crystal; space group; system; theory; remark; result; experiment
B2 AlPd; Pm-3m, #221; -; RPA@r2SCAN; -; E_form -0.9 eV/atom; AlPd (phase not stated): formation enthalpy = -180 kJ/mol, or -0.95 eV/atom
C4H6NiS6; P21/c; -; r2SCAN+rVV10; -; effective mass of electrons 3.10 mₑ; -
Sm3Rh; Pnma; -; DFT (r2SCAN); metallic, and in good metals electrons carry most of the heat; "bulk modulus divided by modulus of rigidity 4.23; P-wave velocity VP 2.86 km/s; speed of sound (transverse waves) 1.21 km/s; average speed of sound 1.37 km/s; TD 134 K; κph,min 0.32 W/m·K"; -
glaserite-type K3O8V2Y; -; Cl substituting for O (2-fold site), 4.17% Cl; evGW0@r2SCAN; -; computed energy gap between occupied and unoccupied states 3.658 eV; -
CCrNa3O7P; P2_1/m, #11; -; r2SCAN+U; -; effective mass of electrons 12.00 mₑ; -
Ga3InP3Sb; R3m, #160; on the lattice of InAl3P3Sb; PET-OMAD-S (machine-learned potential); -; lowest zone-center optical phonon frequency (negative if imaginary) 42.12 cm^-1; -
Na3PuSe6V2; C2/m, #12; -; r2SCAN shifted to the HSE06 gap; -; "energy at which direct absorption first reaches 10 per micrometre 1.15 eV; absorption coefficient at 589 nm from direct transitions 34 per μm; η_max of an ideal 0.5 μm thick solar cell (direct transitions only) 29.7 %"; -
Cu2La3Sn3; Cmcm, #63; -; DFT (r2SCAN); -; "principal component of the electric field gradient at the copper site 0.85 ×10²¹ V/m²; ηQ(Cu) 0.67; magnitude of e²qQ/h at the Cu site 4.50 MHz; highest Cu NQR frequency 2.41 MHz"; -
CaCsH4Rb; I4mm, #107; +1.5% shear strain between [100] and [001]; PET-OMAD-S (machine-learned potential); -; "E_strain 0.066 meV/atom; τ_shear 0.107 GPa"; -
wurtzite TeZn; -; Sb substituting for Te, in the growth that favours it most; r2SCAN+rVV10 with HSE06 band edges; -; E_form (EF at midgap) 0.06 eV; -
Fr2SnAs2S6; P-3m1; -; r2SCAN+rVV10; -; "n-type DOS effective mass 0.61 mₑ; 300 K effective density of conduction-band states NC 1.2e+19 cm^-3; gap to the next-higher conduction band 1.49 eV; effective hole mass 0.92 mₑ; valence band DOS mass 1.6 mₑ; Nv at 300 K 4.9e+19 cm^-3"; -
tetragonal MgSiAs2(001) grown on tetragonal InGaAs2(001) [zincblende (100)], fit 2; -; -; r2SCAN+rVV10; -; shortest interatomic distance across the interface 2.37 angstrom; -
BeZnGe2N4; Ama2; -; MGGAC; -; effective mass of electrons 0.25 mₑ; -
Cr(SO4)2; R3; -; r2SCAN+U; -; E_form -1.5 eV/atom; -
c-N4Zr3(1 1 0) surface; -; terminated by half a plane of Zr, with ZrN beneath; DFT (r2SCAN); -; Zr surface-atom displacement along the outward normal, referenced to the slab center -0.19 angstrom; -
IrYZn; Pnma, #62; -; DFT (r2SCAN); -; "lightness (L*) 80; redness (a*) 0.00; b* (CIELAB color) 0.00; C* 1"; -
PdP2; C2/c; Si on P's site, in the growth that favours it most; r2SCAN with HSE06 band edges; -; "formation energy at the VBM for charge state 0 1.16 eV; formation energy at the VBM for charge state -1 1.19 eV"; -
LiPaRbSe3; Cmcm, #63; -; r2SCAN+rVV10 shifted to the HSE06 gap; -; "computed absorption edge offset above Eg 0.23 eV; energy at which direct absorption first reaches 10 per micrometre 4.50 eV; absorption coefficient at 589 nm from direct transitions 0.00 per μm; η_max of an ideal 0.5 μm thick solar cell (direct transitions only) 8.9 %"; -
MnMoPt2; P4/mmm, #123; -; DFT (r2SCAN); metallic, and in good metals electrons carry most of the heat; "bulk modulus divided by modulus of rigidity 1.73; P-wave velocity VP 5.10 km/s; speed of sound (transverse waves) 2.91 km/s; average speed of sound 3.24 km/s; TD 391 K; κph,min 1.0 W/m·K"; -
BiEuIO2; P2_1/m, #11; -; DFT (r2SCAN); -; effective mass of electrons 0.94 mₑ; -
MoPt2Rh; I-4m2, #119; -; DFT (r2SCAN); -; "volume-normalized absorption cross section of a small nanosphere in water (400–700 nm) 6.2 μm²/μm³; volume-normalized absorption cross section of a small nanosphere in water (700–1350 nm) 2.5 μm²/μm³"; -
Ba3La4O9(0001) surface; R3, #146; -; DFT (r2SCAN); may be polar; surface energy 0.8 J m-2; -
AlAu2BaSe4; I222, #23; -; r2SCAN+rVV10; -; absorptive part ε2 of the interband dielectric function averaged from 800 to 2500 nm 5.8; -
Ca2HfZrP4; P2/m; -; DFT (r2SCAN); -; Fermi-level density of states 0.11 per eV per atom; -
Cu2NiPSe4; P1, #1; -; DFT (r2SCAN); -; max. atomic-sphere spin moment ms 0.77 μ_B; -
RbURuO6; Imma; -; DFT (r2SCAN); -; "mh* (∥ a) 0.65 mₑ; hole effective mass along the c axis 5.3 mₑ; effective mass of holes in the b direction 8.2 mₑ"; -
InLa5S4; I4/m, #87; -; DFT-PBEsol; -; B0 75 GPa; -
Ag2MnSe4Si; I-4, #82; -; DFT-PBEsol; -; effective mass of electrons 0.19 mₑ; -
AgIn3La2; P3m1, #156; -; HISS; -; atomic volume 28 Å^3/atom; -
Cr2Ir5Ru; Amm2, #38; -; DFT (r2SCAN); -; "NN Cr–Ir separation 2.65 angstrom; NN Cr–Ru separation 2.65 angstrom"; -
a-(HfO2)0.565(Al2O3)0.176(ZrO2)0.259; -; -; r2SCAN+rVV10; a learned potential made the glass; "mass density ρm 7.093 g/cc; E 145.290 GPa; average cation coordination number 5.962; avg. bond length 2.049 angstrom; formation energy E_f -3.566 eV/atom"; -
Bi25GaO39; P1, #1; -; r2SCAN + SOC; -; r2SCAN band gap with spin-orbit coupling 2.50 eV; -